With DFT (r2SCAN), we obtain for ordered Sr1.5Ca0.5Ag (space group C2/m, No. 12) an E_hull of 16 meV/atom, a cohesive energy of 2.39 eV per atom and a calculated density of 3.70 g/cm^3.
Calculations on TaK3F8 (space group P63mc, No. 186) with DFT (r2SCAN) yield a mean K Bader volume of 18.7 Å^3, a mean Ta Bader volume of 8.5 Å^3 and a mean F Bader volume of 14.8 Å^3.
Calculations on negative charge carriers (e⁻) in GaMg2BiO6 (space group R3, No. 146) with r²SCAN + SOC yield a (PF/τ)_max (300 K) of 2.4 ×10¹⁰ W/(m K² s), a (PF/τ)_max (600 K) of 6.5 ×10¹⁰ W/(m K² s) and a (PF/τ)_max (900 K) of 11 ×10¹⁰ W/(m K² s).
With HSE06 + SOC, we obtain for holes in Ba2GeTe2Se2 (space group P21/m) a Seebeck coefficient α for a doping density of 1e+18/cm³ at 900 K of 575 uV/K, a Seebeck coefficient α for a doping density of 1e+19/cm³ at 900 K of 379 uV/K, a Seebeck coefficient α for a doping density of 1e+20/cm³ at 900 K of 195 uV/K and a Seebeck coefficient α for a doping density of 1e+21/cm³ at 900 K of 64 uV/K.
Calculations on Al4Gd4O11 (space group Pm, No. 6) with DFT (r2SCAN) yield a root-mean-square displacement of gadolinium atoms along a at 298 K of 0.065 Å, an rms displacement u_rms of Gd along [010] at T = 298 K of 0.062 Å, a Gd c-axis RMS displacement at 298 K of 0.067 Å, a root-mean-square displacement of aluminum atoms along a at 298 K of 0.056 Å, an rms displacement u_rms of Al along [010] at T = 298 K of 0.061 Å and an Al c-axis RMS displacement at 298 K of 0.057 Å.
With r²SCAN+U, we obtain for MoYO3 (space group Pnma, No. 62) a maximum altermagnetic splitting ΔE_max of 0.17 eV, an average altermagnetic spin splitting of 0.023 eV and an energy by which the lowest altermagnetic ordering is favored over its best non-AM competitor of 3.8 meV per magnetic atom.
With r²SCAN+D3(BJ)-ATM, we obtain for ordered Ba0.5Sr0.5Cl2 (space group R-3m, No. 166) an electron effective mass m* of 0.91 m₀.
Calculations on TiCaSrO4 (space group I4mm, No. 107) with DFT (r2SCAN) yield an ε_inf of 4.60, an optical index n of 2.14, a birefringence Δn of 0.035, a normal-incidence reflectance below the band gap of 0.132, an electronic polarizability of 11.8 Å³ per formula unit and a largest ωLO among the polar modes of 774 cm^-1.